{"compound": "rhombohedral MnNa2TeO6", "space_group": "R3, no. 146", "method": "HSE06 with independent particles, at long wavelengths", "static birefringence Δn (HSE06, IPA)": 0.139, "long-wavelength refractive index (HSE06-IPA)": 1.92}